Simulation summary

Crystal	Symmetry	Theory	Mean Bader basin volume V_Bader of C [Å^3]	Mean Bader basin volume V_Bader of H [Å^3]	Mean Bader basin volume V_Bader of O [Å^3]	Mean Bader basin volume V_Bader of N [Å^3]	Mean Bader basin volume V_Bader of S [Å^3]
C9H11NO4S	P21	r2SCAN+rVV10	10.0	6.1	16.2	12.7	5.5